{"formula": "AuO", "sg": "#88", "xc": "PET-OMAD-S (machine-learned potential)", "unit cell volume (32 atoms) [Å³]": 445.9}
{"formula": "YNi₂Zn₂", "sg": "#139", "xc": "r2SCAN", "unit cell volume [Å³]": 315.2, "number of atoms in the cell": 20}
{"formula": "arsenic(III) sulfide", "sg": "#12", "xc": "PBE+D3(BJ)", "unit cell volume [Å³]": 409.7, "number of formula units Z": 4}
{"formula": "TiCo", "sg": "#221", "xc": "LDA", "remark": "not the ground state; doubtful", "unit cell volume (Z = 1) [Å³]": 24.49}
{"formula": "Zr₅Bi₃N", "sg": "#193", "xc": "r2SCAN", "unit cell volume (18 atoms) [Å³]": 377.1}
{"formula": "Nb₄RuCo₄Ni", "sg": "#123", "xc": "PBEsol", "unit cell volume [Å³]": 135.2, "number of atoms in the cell": 10, "volume per atom [Å³]": 13.52}
{"formula": "CaMgAg₂Al₂", "sg": "#164", "xc": "r2SCAN", "unit cell volume [Å³]": 125.5, "number of formula units Z": 1}
{"formula": "orthorhombic antimony sulfide", "xc": "MACE-MPA-0 (a learned potential that was trained on PBE), at its own relaxed structure and not DFT's", "unit cell volume [Å³]": 547.2, "number of formula units Z": 4}